First-principles data

crystal  symmetry  method  Vzz at the Ba nucleus [×10²¹ V/m²]  asymmetry parameter η of the Ba EFG tensor  abs(CQ) for Ba [MHz]  Ba NQR frequency ν_NQR (highest line) [MHz]  Vzz at the In nucleus [×10²¹ V/m²]  asymmetry parameter η of the In EFG tensor
BaInGa  P4/nmm, no. 129  r2SCAN  1.23  0.00  7.04  3.52  -9.74  0.00